Computed values

PET-OMAD-S (machine-learned potential) run on cubic V6RhGa in No. 200 finished: formation energy from the elements = -0.28 eV atom⁻¹
r²SCAN run on monoclinic Ag2CaSnO4 in No. 10 finished: formation energy from the elements = -1.51 eV atom⁻¹
RPA@r2SCAN run on CsCl-type barium oxide in No. 221 finished: formation energy from the elements = -2.52 eV atom⁻¹; vs experimental value: BaO (Fm-3m): formation enthalpy = -553.5 kJ/mol
r²SCAN run on orthorhombic NaBaB3O6 in No. 20 finished: formation energy from the elements = -2.68 eV atom⁻¹
r²SCAN run on Zr4Pt4SiGe3 in Pm finished: formation energy from the elements = -1.12 eV atom⁻¹
r²SCAN run on monoclinic AuSc6Se3S2 in No. 12 finished: formation energy from the elements = -1.75 eV atom⁻¹
PBEsol run on Fr3K2AgSbP in R3m finished: formation energy from the elements = -0.28 eV atom⁻¹
HSE06 run on monoclinic LaHf2Cd3In6 in No. 12 finished: formation energy from the elements = -0.26 eV atom⁻¹
TM run on tetragonal Ag5SbO4Se in No. 129 (remark: doubtful: it includes the strain energy of another functional's geometry) finished: formation energy from the elements = -0.46 eV atom⁻¹
r2SCAN+rVV10 run on trigonal RbInGa2I8 in No. 147 finished: formation energy from the elements = -0.75 eV atom⁻¹
HSE06 run on monoclinic SrGaF5 in No. 15 finished: formation energy from the elements = -3.37 eV atom⁻¹
r2SCAN+rVV10 run on monoclinic MgAg4Bi2 in No. 15 finished: formation energy from the elements = -0.04 eV atom⁻¹
r²SCAN run on orthorhombic MnAu14Sb in No. 38 finished: formation energy from the elements = -0.01 eV atom⁻¹
vdW-DF2 run on KPb2Cl5 in P21/c finished: formation energy from the elements = -1.68 eV atom⁻¹
r²SCAN run on tetragonal Ca2Ag3Al4Sn in No. 115 finished: formation energy from the elements = -0.27 eV atom⁻¹
r2SCAN+rVV10 run on monoclinic Ce4C2IBr4 in No. 12 finished: formation energy from the elements = -1.54 eV atom⁻¹